DFT results

1. orthorhombic Sr2Au4Zn5 in Fmmm: r2SCAN per-atom electron population of the occupied Au(5d) states 9.8, centroid of the occupied Au 5d PDOS (E_F = 0) -4.87 eV, per-atom electron population of the occupied Zn(3d) states 10, centroid of the occupied Zn 3d PDOS (E_F = 0) -7.59 eV
2. hexagonal Ca6NiSb2 in P-62m: r2SCAN+rVV10 per-atom electron population of the occupied Ni(3d) states 9.1, band center ε_3d − E_VBM of occupied Ni states -1.35 eV, per-atom electron population of the occupied Sb(5s) states 1.8, band center ε_5s − E_VBM of occupied Sb states -9.42 eV, per-atom electron population of the occupied Sb(5p) states 5.0, band center ε_5p − E_VBM of occupied Sb states -2.57 eV
3. monoclinic K2Ca3Cl8 in C2/m: r2SCAN+rVV10 per-atom electron population of the occupied K(3p) states 6.0, band center ε_3p − E_VBM of occupied K states -10.85 eV, per-atom electron population of the occupied Cl(3p) states 5.8, band center ε_3p − E_VBM of occupied Cl states -0.90 eV
4. tetragonal La2CoRuSi2 in P-4m2: r2SCAN per-atom electron population of the occupied La(5d) states 2.3, centroid of the occupied La 5d PDOS (E_F = 0) -1.95 eV, per-atom electron population of the occupied La(4f) states 0.2, centroid of the occupied La 4f PDOS (E_F = 0) -1.77 eV, per-atom electron population of the occupied Co(3d) states 7.9, centroid of the occupied Co 3d PDOS (E_F = 0) -1.74 eV
5. triclinic Rb2SbBrCl6 in P-1: r2SCAN+rVV10 per-atom electron population of the occupied Rb(4p) states 6.0, band center ε_4p − E_VBM of occupied Rb states -9.67 eV, per-atom electron population of the occupied Sb(5s) states 1.3, band center ε_5s − E_VBM of occupied Sb states -11.11 eV, per-atom electron population of the occupied Sb(5p) states 2.2, per-atom electron population of the occupied Br(4p) states 5.7
6. monoclinic Y2IrGe2 in C2/m: r2SCAN per-atom electron population of the occupied Y(4d) states 2.0, centroid of the occupied Y 4d PDOS (E_F = 0) -2.53 eV, per-atom electron population of the occupied Ir(5d) states 8.1, centroid of the occupied Ir 5d PDOS (E_F = 0) -2.83 eV, per-atom electron population of the occupied Ge(4s) states 1.4, centroid of the occupied Ge 4s PDOS (E_F = 0) -9.05 eV
7. Cr5Ir6Ga in Immm: r2SCAN per-atom electron population of the occupied Cr(3d) states 4.9, centroid of the occupied Cr 3d PDOS (E_F = 0) -2.10 eV, per-atom electron population of the occupied Ir(5d) states 8.0, centroid of the occupied Ir 5d PDOS (E_F = 0) -3.17 eV, per-atom electron population of the occupied Ga(4s) states 1.2, centroid of the occupied Ga 4s PDOS (E_F = 0) -7.54 eV
8. orthorhombic ZrAu4 in Pnma: r2SCAN per-atom electron population of the occupied Zr(4d) states 3.1, centroid of the occupied Zr 4d PDOS (E_F = 0) -3.10 eV, per-atom electron population of the occupied Au(5d) states 9.6, centroid of the occupied Au 5d PDOS (E_F = 0) -4.93 eV
9. trigonal RbCr(SO4)2 in P-3: r2SCAN+U per-atom electron population of the occupied Rb(4p) states 6.0, band center ε_4p − E_VBM of occupied Rb states -8.40 eV, per-atom electron population of the occupied Cr(3d) states 4.0, band center ε_3d − E_VBM of occupied Cr states -2.30 eV, per-atom electron population of the occupied S(3p) states 1.2, band center ε_3p − E_VBM of occupied S states -6.68 eV
10. orthorhombic MgOs3B4 in Cmcm: r2SCAN per-atom electron population of the occupied Os(5d) states 6.9, centroid of the occupied Os 5d PDOS (E_F = 0) -3.77 eV, per-atom electron population of the occupied B(2p) states 2.5, centroid of the occupied B 2p PDOS (E_F = 0) -5.02 eV
11. monoclinic BaLuCo4O7 in Cc: r2SCAN+U per-atom electron population of the occupied Ba(5p) states 5.9, band center ε_5p − E_VBM of occupied Ba states -12.04 eV, per-atom electron population of the occupied Lu(5d) states 1.2, band center ε_5d − E_VBM of occupied Lu states -3.71 eV, per-atom electron population of the occupied Lu(4f) states 14, band center ε_4f − E_VBM of occupied Lu states -2.43 eV
12. Mg2Ag3Ga8 in C2/m: r2SCAN per-atom electron population of the occupied Ag(4d) states 9.7, centroid of the occupied Ag 4d PDOS (E_F = 0) -5.38 eV, per-atom electron population of the occupied Ga(4s) states 1.3, centroid of the occupied Ga 4s PDOS (E_F = 0) -6.18 eV, per-atom electron population of the occupied Ga(4p) states 2.3, centroid of the occupied Ga 4p PDOS (E_F = 0) -3.55 eV
13. triclinic gadolinium bromide tungstate (GdWO4Br) in P-1: r2SCAN per-atom electron population of the occupied Gd(5d) states 1.1, band center ε_5d − E_VBM of occupied Gd states -3.83 eV, per-atom electron population of the occupied Gd(4f) states 7.1, band center ε_4f − E_VBM of occupied Gd states -3.85 eV, per-atom electron population of the occupied W(5d) states 3.1, band center ε_5d − E_VBM of occupied W states -5.26 eV
14. monoclinic Cu3SnP7 in P21/m: r2SCAN per-atom electron population of the occupied P(3p) states 3.5, band center ε_3p − E_VBM of occupied P states -4.57 eV
15. monoclinic Rb2Li2PaSe4 in C2/m: r2SCAN+rVV10 per-atom electron population of the occupied Rb(4p) states 6.0, band center ε_4p − E_VBM of occupied Rb states -11.94 eV, per-atom electron population of the occupied Pa(6d) states 2.4, per-atom electron population of the occupied Pa(5f) states 1.8, band center ε_5f − E_VBM of occupied Pa states -1.00 eV, per-atom electron population of the occupied Se(4p) states 4.9
16. orthorhombic RaCeCuS3 in Cmcm: r2SCAN+rVV10 per-atom electron population of the occupied Ce(5d) states 1.9, per-atom electron population of the occupied Ce(4f) states 1.3, band center ε_4f − E_VBM of occupied Ce states -0.31 eV, per-atom electron population of the occupied Cu(3d) states 9.7, band center ε_3d − E_VBM of occupied Cu states -2.84 eV, per-atom electron population of the occupied S(3p) states 4.9
17. Si3Cl8 in F-43c: r2SCAN+rVV10 per-atom electron population of the occupied Si(3p) states 2.2, per-atom electron population of the occupied Cl(3p) states 5.3, band center ε_3p − E_VBM of occupied Cl states -1.91 eV
18. rhombohedral Ag3Sc3ZrSe8 in R-3m: r2SCAN per-atom electron population of the occupied Ag(4d) states 9.9, band center ε_4d − E_VBM of occupied Ag states -3.27 eV, per-atom electron population of the occupied Sc(3d) states 1.6, per-atom electron population of the occupied Zr(4d) states 2.6, per-atom electron population of the occupied Se(4p) states 4.8, band center ε_4p − E_VBM of occupied Se states -2.68 eV
19. trigonal Yb2In3Ga in P3m1: r2SCAN per-atom electron population of the occupied Yb(5d) states 1.8, centroid of the occupied Yb 5d PDOS (E_F = 0) -3.45 eV, per-atom electron population of the occupied Yb(4f) states 13.8, centroid of the occupied Yb 4f PDOS (E_F = 0) -0.31 eV, per-atom electron population of the occupied In(5s) states 0.9, centroid of the occupied In 5s PDOS (E_F = 0) -6.34 eV
20. tetragonal LaAgGa3 in I-4m2: r2SCAN per-atom electron population of the occupied La(5d) states 2.1, centroid of the occupied La 5d PDOS (E_F = 0) -2.29 eV, per-atom electron population of the occupied La(4f) states 0.2, centroid of the occupied La 4f PDOS (E_F = 0) -1.66 eV, per-atom electron population of the occupied Ag(4d) states 9.7, centroid of the occupied Ag 4d PDOS (E_F = 0) -5.34 eV
21. triclinic IrCu7Zn4 in P-1: r2SCAN per-atom electron population of the occupied Ir(5d) states 8.5, centroid of the occupied Ir 5d PDOS (E_F = 0) -2.72 eV, per-atom electron population of the occupied Cu(3d) states 9.8, centroid of the occupied Cu 3d PDOS (E_F = 0) -3.19 eV, per-atom electron population of the occupied Zn(3d) states 10, centroid of the occupied Zn 3d PDOS (E_F = 0) -7.78 eV
22. monoclinic TiPdAu4 in P21/m: r2SCAN per-atom electron population of the occupied Ti(3d) states 2.8, centroid of the occupied Ti 3d PDOS (E_F = 0) -2.30 eV, per-atom electron population of the occupied Pd(4d) states 9.4, centroid of the occupied Pd 4d PDOS (E_F = 0) -2.85 eV, per-atom electron population of the occupied Au(5d) states 9.7, centroid of the occupied Au 5d PDOS (E_F = 0) -4.86 eV
23. Gd4C2Br3 in Pnma: r2SCAN per-atom electron population of the occupied Br(4p) states 5.3, centroid of the occupied Br 4p PDOS (E_F = 0) -5.28 eV
24. orthorhombic Nb12PtAu3 in Pmmm: r2SCAN per-atom electron population of the occupied Nb(4d) states 4.3, centroid of the occupied Nb 4d PDOS (E_F = 0) -2.14 eV, per-atom electron population of the occupied Pt(5d) states 8.7, centroid of the occupied Pt 5d PDOS (E_F = 0) -4.40 eV, per-atom electron population of the occupied Au(5d) states 9.4, centroid of the occupied Au 5d PDOS (E_F = 0) -5.73 eV
25. tetragonal NpCo2Ge2 in I4/mmm: r2SCAN per-atom electron population of the occupied Np(6d) states 2.6, centroid of the occupied Np 6d PDOS (E_F = 0) -3.08 eV, per-atom electron population of the occupied Np(5f) states 4.1, centroid of the occupied Np 5f PDOS (E_F = 0) -0.97 eV, per-atom electron population of the occupied Co(3d) states 7.9, centroid of the occupied Co 3d PDOS (E_F = 0) -2.04 eV
26. hexagonal barium rhenium hydride (BaReH9) in P63/mmc: r2SCAN per-atom electron population of the occupied Ba(5p) states 6.0, band center ε_5p − E_VBM of occupied Ba states -10.88 eV, per-atom electron population of the occupied Re(5d) states 6.0, band center ε_5d − E_VBM of occupied Re states -1.73 eV, per-atom electron population of the occupied H(1s) states 1.2, band center ε_1s − E_VBM of occupied H states -1.75 eV
27. hexagonal Y2BiAs in P63/mmc: r2SCAN+rVV10 per-atom electron population of the occupied Y(4d) states 1.9, per-atom electron population of the occupied Bi(6s) states 1.6, centroid of the occupied Bi 6s PDOS (E_F = 0) -10.55 eV, per-atom electron population of the occupied Bi(6p) states 3.8, centroid of the occupied Bi 6p PDOS (E_F = 0) -2.00 eV, per-atom electron population of the occupied As(4s) states 1.5
28. hexagonal Ti6VBi2 in P-62m: r2SCAN per-atom electron population of the occupied Ti(3d) states 3.0, centroid of the occupied Ti 3d PDOS (E_F = 0) -1.39 eV, per-atom electron population of the occupied V(3d) states 4.1, centroid of the occupied V 3d PDOS (E_F = 0) -1.58 eV, per-atom electron population of the occupied Bi(6s) states 1.6, centroid of the occupied Bi 6s PDOS (E_F = 0) -11.92 eV
29. tetragonal Y2IrCu3Ga4 in P-4m2: r2SCAN per-atom electron population of the occupied Ga(4s) states 1.2, centroid of the occupied Ga 4s PDOS (E_F = 0) -6.91 eV, per-atom electron population of the occupied Ga(4p) states 2.5, centroid of the occupied Ga 4p PDOS (E_F = 0) -3.10 eV
30. monoclinic ScAsO3 in C2/c: r2SCAN per-atom electron population of the occupied O(2p) states 5.0, band center ε_2p − E_VBM of occupied O states -2.82 eV
31. Sc4CoPt in C2/c: r2SCAN per-atom electron population of the occupied Sc(3d) states 1.8, centroid of the occupied Sc 3d PDOS (E_F = 0) -1.85 eV, per-atom electron population of the occupied Co(3d) states 8.0, centroid of the occupied Co 3d PDOS (E_F = 0) -2.01 eV, per-atom electron population of the occupied Pt(5d) states 9.0, centroid of the occupied Pt 5d PDOS (E_F = 0) -3.99 eV
32. monoclinic Mg17RhZn11 in Cm: r2SCAN per-atom electron population of the occupied Rh(4d) states 9.0, centroid of the occupied Rh 4d PDOS (E_F = 0) -2.32 eV, per-atom electron population of the occupied Zn(3d) states 10, centroid of the occupied Zn 3d PDOS (E_F = 0) -7.64 eV